{"compound": "TiTaOs2", "space_group": "Fm-3m, no. 225", "method": "GGA-PBE", "total spin moment per formula unit [μB]": 0.00}
{"compound": "K2Pd2US4", "space_group": "C2/m", "method": "r²SCAN", "total spin moment per formula unit [μB]": 0.00}
{"compound": "Sr2Zn2SiN4", "space_group": "P-1, no. 2", "method": "r²SCAN", "total spin moment per formula unit [μB]": 0.00}
{"compound": "TaWV2S8", "space_group": "P3m1, no. 156", "method": "rVV10", "remark": "another spin order may be lower", "total spin moment per formula unit [μB]": 1.78}
{"compound": "Ti2Ru", "space_group": "P-3m1, no. 164", "method": "GGA-PBEsol", "remark": "another spin order may be lower", "total spin moment per formula unit [μB]": 0.74}
{"compound": "Ca2CrSbO6", "space_group": "C2/m, no. 12", "method": "GGA-PBEsol", "remark": "another spin order may be lower", "total spin moment per formula unit [μB]": 3.0}
{"compound": "RbGaSnTe4", "space_group": "I222, no. 23", "method": "r2SCAN+rVV10", "total spin moment per formula unit [μB]": 0.00}
{"compound": "NaGa4N4H", "space_group": "P3m1", "method": "HSE", "total spin moment per formula unit [μB]": 0.00}